Simulation summary

[r2SCAN+rVV10] La3NTeSe (P21/m): position of the reflectivity dip = 620 nm, reflectance R(λ_dip) = 15 %
[DFT (r2SCAN)] Ca3Mg2Ag (Cmmm): position of the reflectivity dip = 520 nm, reflectance R(λ_dip) = 53 %
[DFT (r2SCAN)] BiPd₂Sc₅ (#140): position of the reflectivity dip = 510 nm, reflectance R(λ_dip) = 36 %
[DFT (r2SCAN)] GeTiY (#129): position of the reflectivity dip = 720 nm, reflectance R(λ_dip) = 41 %
[DFT (r2SCAN)] Sc2Pd4ZnSn (R-3m): position of the reflectivity dip = 520 nm, reflectance R(λ_dip) = 30 %
[DFT (r2SCAN)] Ti6IrGa (Pm-3): position of the reflectivity dip = 400 nm, reflectance R(λ_dip) = 46 %
[DFT (r2SCAN)] In₃Mg₃NiPd₂ (#189): position of the reflectivity dip = 470 nm, reflectance R(λ_dip) = 56 %
[r2SCAN+rVV10] BiCoGaLa₂ (#123): position of the reflectivity dip = 510 nm, reflectance R(λ_dip) = 48 %
[DFT (r2SCAN)] AlAu₄Ba₂Zn₃ (#115): position of the reflectivity dip = 560 nm, reflectance R(λ_dip) = 60 %
[DFT (r2SCAN)] ordered LaZn₂Sn₀.₅Ge₁.₅ (#115): position of the reflectivity dip = 450 nm, reflectance R(λ_dip) = 58 %
[DFT (r2SCAN)] Y5CuAu4 (P4/mmm): position of the reflectivity dip = 410 nm, reflectance R(λ_dip) = 30 %
[r2SCAN+rVV10] BiIn₂Sn₂ (#139): position of the reflectivity dip = 690 nm, reflectance R(λ_dip) = 78 %
[DFT (r2SCAN)] Al₆La₂PtSi₄ (#166): position of the reflectivity dip = 490 nm, reflectance R(λ_dip) = 45 %
[DFT (r2SCAN)] B₂Ru₅ScY₂ (#127): position of the reflectivity dip = 500 nm, reflectance R(λ_dip) = 38 %
[DFT (r2SCAN)] AgCaGa₂Zn (#119): position of the reflectivity dip = 510 nm, reflectance R(λ_dip) = 47 %
[DFT (r2SCAN)] Sr2Ag2Au4Al (I4/mmm): position of the reflectivity dip = 630 nm, reflectance R(λ_dip) = 61 %
[DFT (r2SCAN)] Sc₂Zn₅Zr (#139): position of the reflectivity dip = 440 nm, reflectance R(λ_dip) = 48 %
[DFT (r2SCAN)] CoGe₂Sr (#166): position of the reflectivity dip = 410 nm, reflectance R(λ_dip) = 30 %
[DFT (r2SCAN)] AuCa (#63): position of the reflectivity dip = 530 nm, reflectance R(λ_dip) = 37 %
[r2SCAN+rVV10] HfInTe₂ (#160): position of the reflectivity dip = 540 nm, reflectance R(λ_dip) = 34 %
[r2SCAN+rVV10] Ga₂Sb₂Sr (#166): position of the reflectivity dip = 400 nm, reflectance R(λ_dip) = 45 %
[DFT (r2SCAN)] La₃Rh₈Sr (#160): position of the reflectivity dip = 480 nm, reflectance R(λ_dip) = 49 %
[DFT (r2SCAN)] CaMoNiP₂ (#119): position of the reflectivity dip = 700 nm, reflectance R(λ_dip) = 43 %
[DFT (r2SCAN)] BaCu2Sn2 (P4/nmm): position of the reflectivity dip = 520 nm, reflectance R(λ_dip) = 37 %
[DFT (r2SCAN)] InZn₂Zr (#123): position of the reflectivity dip = 680 nm, reflectance R(λ_dip) = 41 %
[DFT (r2SCAN)] Rh₆VZr (#123): position of the reflectivity dip = 410 nm, reflectance R(λ_dip) = 61 %
[DFT (r2SCAN)] Nb₄Ta₄W (#139): position of the reflectivity dip = 570 nm, reflectance R(λ_dip) = 48 %
[DFT (r2SCAN)] Cu₄Mg₅ (#12): position of the reflectivity dip = 680 nm, reflectance R(λ_dip) = 68 %
[DFT (r2SCAN)] Ba₃Ga₂Si₃ (#63): position of the reflectivity dip = 520 nm, reflectance R(λ_dip) = 39 %
[DFT (r2SCAN)] Co₂PtSc₃ (#123): position of the reflectivity dip = 670 nm, reflectance R(λ_dip) = 44 %
[DFT (r2SCAN)] InLaMgY (#216): position of the reflectivity dip = 500 nm, reflectance R(λ_dip) = 55 %
[DFT (r2SCAN)] Ba2CuZnSn2 (P-6m2): position of the reflectivity dip = 500 nm, reflectance R(λ_dip) = 20 %